When K3AsS4 (potassium thioarsenate) [Pnma] is calculated with HSE, the net magnetization is 0.00 Bohr magnetons per atom.
When K2VBr2F4 [Fmmm] is calculated with r²SCAN+U, the net magnetization is 0.11 Bohr magnetons per atom.
When Ni5Cu [Amm2] is calculated with r²SCAN, the net magnetization is 0.57 Bohr magnetons per atom.
When Li4CoF6 [Cmcm] is calculated with r²SCAN+U, the net magnetization is 0.27 Bohr magnetons per atom.